Crystal  Space group  Case  Theory  Remark  Magnetic moment [Bohr magnetons per atom]  lab value
As2Te2Se  R-3m  -  r2SCAN+rVV10  -  0.00  -
Ga₂MnI₆Cl₂  C2/m, No. 12  -  r2SCAN+U+rVV10  -  0.00  -
AlHfFe₂  Fm3̄m, No. 225  -  r2SCAN  -  0.00  -
NbVRh2  P4/mmm  -  r2SCAN  -  0.00  -
Sr₂CuWO₆ (strontium copper tungstate)  C2/m, No. 12  -  HSEsol  -  0.10  -
AlZn₂NaS₄  I4̄2m, No. 121  -  r2SCAN+rVV10  -  0.00  -
Y5Rh2  C2/c  -  r2SCAN  -  0.04  -
FeMn₃Mo₂  R3̄m, No. 166  -  MGGAC  -  1.37  -
almandine garnet Al₂Fe₃Si₃O₁₂  -  -  HSE06  -  0.20  -
VCa₂O₄  Fd3̄m, No. 227  -  HSE06  -  0.14  -
orthorhombic europium manganite  -  -  BLYP  -  0.60  -
Pt₇Ni₂  P3̄1m, No. 162  -  r2SCAN  -  0.00  -
Mn₃Bi₂YO₁₁  Pn3̄, No. 201  -  HSE06  the magnetic order is undecided  0.47  -
CoIr₉Ru₂  P4/mmm, No. 123  at 3 GPa  SCAN+rVV10  -  0.17  -
Gd₃O₄Cl  Cmcm, No. 63  -  r2SCAN  -  0.00  -
Bi₂Si₃O₉  P6₃/m, No. 176  -  r2SCANh  -  0.00  -
Y3ScMg6  P21/m  -  r2SCAN  -  0.05  -
TiNiSn (titanium nickel tin)  F4̄3m, No. 216  on the lattice of ZrNiSn  HSE06  -  0.00  -
Nb₃Te₄Se₂  C2/m, No. 12  -  r2SCAN+rVV10  -  0.00  -
Mn2Sb  F-43m  -  r2SCAN  -  0.32  Mn2Sb (tetragonal, P4/nmm): saturation moment per atom = 0.627 μB
Nb₂RhO₇  P2₁/c, No. 14  -  r2SCAN+rVV10  the magnetic order is undecided  0.09  -
FeCoPd3  R3m  -  PBEsol  -  1.16  -
Pt₄Fe₅Ge  P4/m, No. 83  -  r2SCAN  -  1.64  -
Bi₂CdAu₂Cs₂  I4/mmm, No. 139  -  r2SCAN  -  0.00  -